MnCrTiC (No. 129) (double counting: fixed, bands: r2scan, kelvin: 600) was studied in r2SCAN+DMFT at 600 K with a fixed double counting, where its electronic heat capacity coefficient by DMFT equals 10.4 mJ/(mol K²).